First-principles data

formula; space group; functional; result; measured
hexagonal Sr5Pb3ZnO12; #189; r2SCAN; "hull distance 6 meV per atom; atomization energy per atom 4.65 eV per atom; crystallographic density Dx 6.86 g/cm³; DFT+SOC formation energy -2.091 eV per atom"; -
CsRbZn2Sb2; P-3m1; r2SCAN+rVV10; "hull distance 0.0 meV per atom; atomization energy per atom 2.26 eV per atom; crystallographic density Dx 4.79 g/cm³; DFT+SOC formation energy -0.499 eV per atom"; -
Na4SbO5; I4; r2SCAN; "hull distance 100 meV per atom; atomization energy per atom 3.71 eV per atom; crystallographic density Dx 3.81 g/cm³; DFT+SOC formation energy -1.599 eV per atom"; -
Mg3BN3; P63/m; r2SCAN; "hull distance 40 meV per atom; atomization energy per atom 4.68 eV per atom; crystallographic density Dx 2.96 g/cm³"; Mg3BN3 (hexagonal, Mg3BN3(I), low-pressure phase, P63/mmc): density = 2.39 g/cm³
cubic Pu(BH4)3; #226; r2SCAN; "hull distance 0.0 meV per atom; atomization energy per atom 3.40 eV per atom; crystallographic density Dx 2.66 g/cm³; DFT+SOC formation energy -0.283 eV per atom"; -
monoclinic RbLi2(OH)3; #11; r2SCAN; "hull distance 0.0 meV per atom; atomization energy per atom 3.75 eV per atom; crystallographic density Dx 2.75 g/cm³"; -
Sb2SeS2; Pnma; r2SCAN+rVV10; "hull distance 89 meV per atom; atomization energy per atom 3.11 eV per atom; crystallographic density Dx 4.57 g/cm³; DFT+SOC formation energy -0.212 eV per atom"; -
CaCu2F8; I422; r2SCAN; "hull distance 75 meV per atom; atomization energy per atom 3.83 eV per atom; crystallographic density Dx 3.66 g/cm³"; -
monoclinic protactinium(IV) iodide (PaI4); #15; r2SCAN+rVV10; "hull distance 14 meV per atom; atomization energy per atom 3.64 eV per atom; crystallographic density Dx 5.45 g/cm³; DFT+SOC formation energy -1.095 eV per atom"; -
rhombohedral CaMgP2Se6; #146; r2SCAN+rVV10; "hull distance 28 meV per atom; atomization energy per atom 3.60 eV per atom; crystallographic density Dx 3.92 g/cm³"; -
monoclinic Ba2FeTeO6; #12; r2SCAN+U; "hull distance 37 meV per atom; crystallographic density Dx 6.42 g/cm³; DFT+SOC formation energy -2.253 eV per atom"; -
Ba5Ga6F2; P-3c1; r2SCAN; "hull distance 0.0 meV per atom; atomization energy per atom 3.63 eV per atom; crystallographic density Dx 4.98 g/cm³"; -
C11H12N4O7S; P1; r2SCAN+rVV10; "hull distance 439 meV per atom; atomization energy per atom 4.64 eV per atom; crystallographic density Dx 1.69 g/cm³"; -
triclinic C10H6CuN6O8; #2; r2SCAN+rVV10; "hull distance 438 meV per atom; atomization energy per atom 4.98 eV per atom; crystallographic density Dx 2.08 g/cm³"; -
quadruple perovskite EuCu3Fe4O12; -; r2SCAN+U; "hull distance 32 meV per atom; crystallographic density Dx 6.24 g/cm³"; -
tetragonal CaZnSbF; #129; r2SCAN; "hull distance 44 meV per atom; atomization energy per atom 3.65 eV per atom; crystallographic density Dx 5.13 g/cm³; DFT+SOC formation energy -1.901 eV per atom"; -